Simulation summary

Crystal	Symmetry	Theory	Quadrupole coupling size (Mg) [MHz]	Highest NQR line (Mg) [MHz]	Field gradient Vzz (Zn) [×10²¹ V/m²]	Field gradient's asymmetry (Zn)	Quadrupole coupling size (Zn) [MHz]	Highest NQR line (Zn) [MHz]
ScMgZn	P63/mmc	DFT-r2SCAN	0.285	0.086	-0.34	0.00	1.00	0.300